DFT results

1. strontium ruthenium iridium selenide (SrRuIrSe₆) in P312, No. 149: HSE unit-cell volume 203.1 Å³, number of atoms in the cell 9, volume per atom 22.56 Å³
2. rutile-type IrO₂: GGA-PBEsol unit-cell volume (6 atoms) 63.06 Å³